Computed values

Q: What does PBEsol+DMFT give for VTiHfSe6 in Cm, No. 8 (+1.5% uniaxial strain along [010])?
A: The Sommerfeld constant is 35.919 mJ/(mol K²).

Task: estimate the PBEsol+DMFT result for ZrNiSi in I4/mmm.
Answer: Sommerfeld constant 6.303 mJ/(mol K²)

Task: estimate the PBEsol+DMFT result for CdI2-type VTe2.
Answer: Sommerfeld constant 15.324 mJ/(mol K²)

Task: estimate the PBEsol+DMFT result for Ni2RuWGe2 in P4mm, No. 99.
Answer: Sommerfeld constant 22.992 mJ/(mol K²)

Q: What does PBEsol+DMFT give for Co4N in Pm-3m, No. 221 (-1.5% biaxial strain in the (111) plane)?
A: The Sommerfeld constant is 131.05 mJ/(mol K²).

Task: estimate the PBEsol+DMFT result for ordered TaCo6Al0.5Ga0.5 in I4/mmm, No. 139.
Answer: Sommerfeld constant 60.080 mJ/(mol K²)

Q: What does PBEsol+DMFT give for the CuNi8 (110) surface in I4/mmm, No. 139 (10.4 Å film)?
A: The Sommerfeld constant is 295.92 mJ/(mol K²).

Q: What does PBEsol+DMFT give for ordered Ba0.5Ca1.5CoNaN in Fmmm, No. 69?
A: The Sommerfeld constant is 8.715 mJ/(mol K²).

Task: estimate the PBEsol+DMFT result for a (10-10) film of ordered YPt2In0.5Al0.5 (about 8 Å thick, with Ni for the outermost Pt).
Answer: Sommerfeld constant 10.836 mJ/(mol K²)

Task: estimate the PBEsol+DMFT result for Pt2Co3Cu3 in C222.
Answer: Sommerfeld constant 155.76 mJ/(mol K²)

Q: What does PBEsol+DMFT give for AlNiPtCo in R3m, No. 160?
A: The Sommerfeld constant is 24.712 mJ/(mol K²).

Q: What does PBEsol+DMFT give for CoAl3Mo2Ti6 in Cmmm, No. 65?
A: The Sommerfeld constant is 29.35 mJ/(mol K²).

Task: estimate the PBEsol+DMFT result for ordered Mo0.5W0.5TlO4 in Immm, No. 71.
Answer: Sommerfeld constant 9.036 mJ/(mol K²)

Q: What does PBEsol+DMFT give for CoVSi2 in P4/nmm, No. 129?
A: The Sommerfeld constant is 7.856 mJ/(mol K²).

Q: What does PBEsol+DMFT give for PtMnSi2 in P21, No. 4?
A: The Sommerfeld constant is 21.504 mJ/(mol K²).

Task: estimate the PBEsol+DMFT result for Ni8Sb2P in C2/m, No. 12 (on the lattice of Ni8As2P).
Answer: Sommerfeld constant 15.19 mJ/(mol K²)

Task: estimate the PBEsol+DMFT result for FeHf2N in P63/mmc, No. 194.
Answer: Sommerfeld constant 9.304 mJ/(mol K²)

Task: estimate the PBEsol+DMFT result for GaNi2Y in P63/mmc, No. 194 (-4.5% biaxial strain in the (0001) plane).
Answer: Sommerfeld constant 6.900 mJ/(mol K²)

Task: estimate the PBEsol+DMFT result for Cu3Ag4Co in Pm, No. 6.
Answer: Sommerfeld constant 50.408 mJ/(mol K²)

Task: estimate the PBEsol+DMFT result for Cu2LuLaO6 in R32, No. 155.
Answer: Sommerfeld constant 5.72 mJ/(mol K²)

Task: estimate the PBEsol+DMFT result for the (110) surface of TiCo2Ge in Fm-3m (4.1 Å film).
Answer: Sommerfeld constant 10.124 mJ/(mol K²)

Q: What does PBEsol+DMFT give for NbPt in Amm2?
A: The Sommerfeld constant is 5.264 mJ/(mol K²).

Q: What does PBEsol+DMFT give for MnFe4Co3 in Pmm2?
A: The Sommerfeld constant is 70.048 mJ/(mol K²).

Q: What does PBEsol+DMFT give for WMo2O8 in P-3m1 (+3% biaxial strain in the (0001) plane, other dimensions held)?
A: The Sommerfeld constant is 11.08 mJ/(mol K²).